Calculated properties

hexagonal zinc telluride (21-30) surface in P6<sub>3</sub>mc, #186, ZnTe termination above ZnTe, from the bulk band edges by r²SCAN+rVV10 => CBM depth below vacuum 3.4 eV [measured: ZnTe (zincblende, F-43m): surface electron affinity 3.53 eV (300 K)]
Ti2Ni9Rh in P4/mmm by r²SCAN => plasma energy 2.79 eV, rms electron group velocity at E<sub>F</sub> 2.17 ×10⁵ m/s, figure of merit ρ<sub>0λ</sub> 18.2 ×10⁻¹⁶ Ω m², ħω_p,min 0.98 eV, highest plasma frequency ω<sub>p</sub> in any direction 3.35 eV, figure of merit ρλ along the optimal transport axis 12.9 ×10⁻¹⁶ Ω m²
Ti<sub>4</sub>AlSi<sub>7</sub> in I-4m2, #119 by r²SCAN => ε′(633 nm) 12, Im(ε) at 633 nm 28
M'-type yttrium orthotantalate, Ta-on-Y antisite (Ta<sub>Y</sub>) by HSE => (+2/+1) CTL above the VBM 3.91 eV, (+2/+1) CTL below the CBM 1.76 eV, (+1/0) CTL above the VBM 4.81 eV, donor ionization energy (+1/0) 0.86 eV, acceptor ionization energy (0/-1) 4.93 eV, (0/-1) CTL below the CBM 0.74 eV
Ba<sub>2</sub>Zn<sub>4</sub>Al<sub>2</sub>SiGe in Amm2, #38, -2.25% [001] uniaxial strain by PET-MAD-S 1.6 (machine-learned potential) => lowest ω<sub>opt</sub>(Γ) (< 0 if imaginary) 37.16 cm-1
Cu<sub>2</sub>CdSiTeS<sub>3</sub> in Cm, #8 by r²SCAN (remark: signs depend on the cell's orientation) => piezoelectric polarisation per unit strain, e<sub>11</sub> -0.04 C/m², piezoelectric polarisation per unit strain, e<sub>12</sub> -0.06 C/m², piezoelectric polarisation per unit strain, e<sub>13</sub> -0.12 C/m², piezoelectric polarisation per unit strain, e<sub>15</sub> 0.26 C/m², piezoelectric polarisation per unit strain, e<sub>24</sub> -0.23 C/m², piezoelectric polarisation per unit strain, e<sub>26</sub> -0.04 C/m²
B2 YAl by r²SCAN => plasma energy 3.78 eV, rms electron group velocity at E<sub>F</sub> 6.29 ×10⁵ m/s, figure of merit ρ<sub>0λ</sub> 22.9 ×10⁻¹⁶ Ω m²
Ag<sub>2</sub>Zn<sub>2</sub>TeO<sub>6</sub> in C2/m, #12, hole carriers by HSE06 with spin–orbit coupling => thermopower S with 1e+18 carriers/cm³ at 600 K 693 uV/K, thermopower S with 1e+19 carriers/cm³ at 600 K 494 uV/K, thermopower S with 1e+20 carriers/cm³ at 600 K 298 uV/K, thermopower S with 1e+21 carriers/cm³ at 600 K 115 uV/K
TlMnAsI<sub>6</sub> in P312, #149 by r²SCAN+U+rVV10 => magnitude of the I quadrupole coupling constant 673 MHz, highest ν<sub>NQR</sub>(I) 182 MHz
Bi<sub>3</sub>AsTe<sub>3</sub> in P2<sub>1</sub>/m, #11 by HSE06 with spin–orbit coupling => S (undoped, highest-σ direction, 300 K) -58 uV/K, S (undoped, highest-σ direction, 600 K) -83 uV/K, S (undoped, highest-σ direction, 900 K) -95 uV/K, S (undoped, second-best conducting axis, 300 K) -46 uV/K, S (undoped, second-best conducting axis, 600 K) -120 uV/K, S (undoped, second-best conducting axis, 900 K) -138 uV/K
kesterite CZGeS, Cu-on-Zn antisite (Cu<sub>Zn</sub>), in the growth environment that most promotes this defect by r²SCAN with HSE06 band edges (remark: further charges may be stable) => formation energy E<sub>f</sub> of the defect with charge -1 for a Fermi level at the top of the valence band 0.89 eV
TlSbP<sub>2</sub>S<sub>6</sub> in P2<sub>1</sub>, #4, Se incorporated on the S sublattice (Se<sub>S</sub>), site 2a: 0.17 0.41 0.52 by r²SCAN+rVV10 with HSE06 band edges (remark: further charges may be stable) => unpaired electron count at charge +1 1, unpaired electron count at charge 0 0.00